Calculated properties

crystal	theory	result
Pa-3 CoS2(100) on I-4 Cu2ZnSnSe4(100)	r²SCAN+rVV10	shortest distance across 2.33 Å; interface dipole 0.106 eV
Fd-3m PrPt2(100) on R-3m CdCN2(01-12)	r²SCAN+rVV10	shortest distance across 2.38 Å; interface dipole -1.33 eV
cubic NiAl (110) deposited on tetragonal Sr₄As₂O (001)	r²SCAN+rVV10	shortest distance across 2.72 Å; interface dipole 2.41 eV
trigonal TiSe₂ (0001) deposited on cubic BaF₂ (110)	r²SCAN+rVV10	shortest distance across 3.18 Å; interface dipole 0.22 eV
6H SiC (101̄0) deposited on cubic PbSe (100)	r²SCAN+rVV10	shortest distance across 2.01 Å
orthorhombic Ba₂In₂O₅ (100) deposited on cubic CdSe (100)	r²SCAN+rVV10	shortest distance across 2.07 Å
R-3m Ti8C5(0001) on P63/mmc MoTe2(0001)	r²SCAN+rVV10	shortest distance across 2.80 Å; interface dipole 0.41 eV
hexagonal Tb (101̄0) deposited on tetragonal Ba₂ZrO₄ (001)	r²SCAN+rVV10	shortest distance across 2.19 Å; interface dipole 2.99 eV
tetragonal ZnSiAs₂ (100) deposited on cubic GaP (100), lattice match 2	r²SCAN+rVV10	shortest distance across 2.30 Å; interface dipole -0.40 eV
I4/mmm TiAl3(112) on F-43m SiC(110)	r²SCAN+rVV10	shortest distance across 2.04 Å; interface dipole -0.82 eV
hexagonal Ru (0001) deposited on orthorhombic Si₂CN₄ (100)	r²SCAN+rVV10	shortest distance across 2.08 Å; interface dipole -0.0443 eV
orthorhombic AlInN₂ (010) [wurtzite (10-10)] deposited on trigonal SiO₂ (101̄0)	r²SCAN+rVV10	shortest distance across 1.76 Å
monoclinic BiSe₂ (101̄) deposited on tetragonal Ba₂PbO₄ (001)	r²SCAN+rVV10	shortest distance across 2.12 Å
cubic TiW (110) [bcc (110)] deposited on cubic ZnSe (110)	r²SCAN+rVV10	shortest distance across 2.55 Å; interface dipole 0.416 eV
I4/mmm MoSi2(001) on P21/m ZrSe3(001)	r²SCAN+rVV10	shortest distance across 2.52 Å; interface dipole -0.29 eV
cubic YH₂ (111) deposited on orthorhombic Cu₂HgSiSe₄ (110)	r²SCAN+rVV10	shortest distance across 2.75 Å; interface dipole -1.63 eV
cubic Au (110) deposited on tetragonal CdAs₂ (110)	r²SCAN+rVV10	shortest distance across 2.45 Å; interface dipole 1.15 eV
trigonal Ta₂C (0001) deposited on rhombohedral Sb₂Te₃ (0001)	r²SCAN+rVV10	shortest distance across 2.76 Å; interface dipole 0.812 eV
Fm-3m TbTe(100) on Fd-3m Lu2Ti2O7(100)	r²SCAN+rVV10	shortest distance across 2.00 Å; interface dipole -2.26 eV
orthorhombic Ba₃P₄ (100) deposited on orthorhombic CaSc₂O₄ (001)	r²SCAN+rVV10	shortest distance across 2.61 Å
tetragonal TaNi₂ (110) deposited on cubic AlAs (110)	r²SCAN+rVV10	shortest distance across 2.32 Å; interface dipole 0.30 eV
cubic Cu₂O (110) deposited on cubic CdS (110)	r²SCAN+rVV10	shortest distance across 2.15 Å
orthorhombic Bi₂SiO₅ (110) deposited on cubic Cu₃NbS₄ (110)	r²SCAN+rVV10	shortest distance across 1.91 Å
cubic Nb (100) deposited on orthorhombic BiGaO₃ (001)	r²SCAN+rVV10	shortest distance across 1.99 Å; interface dipole -1.04 eV